r2SCAN+rVV10 run on Sr8Sb5Te (I-4), 121Sb nuclear gamma resonance (NGR) spectrum finished: site-averaged isomer shift δIS (rel. to InSb) = 1.20 mm/s
r²SCAN run on ThNiSi (I41md) finished: intraband plasma frequency Ωp = 3.1 eV, vF,rms = 0.30 ×10⁶ m/s, logarithmic moment ωln of the Eliashberg function = 13 meV, Allen–Dynes root-mean-square phonon frequency ω2 = 18 meV, EPC constant λ × second moment of the phonon energy ⟨ω²⟩ = 210 meV², phonon energy at which the cumulative electron-phonon coupling λ(ω) reaches half its total = 12 meV
r²SCAN run on CaNiRh2C (P4/mmm) finished: minimum Ni–C interatomic distance = 1.96 angstrom, minimum Rh–C interatomic distance = 2.07 angstrom, minimum Ca–Rh interatomic distance = 2.85 angstrom
PBEsol run on Fe (iron) (P6/mmm), (10-10) facet, 7.8 Å thick (remark: doubtful) finished: magnetic moment per atom = 0.83 μB/atom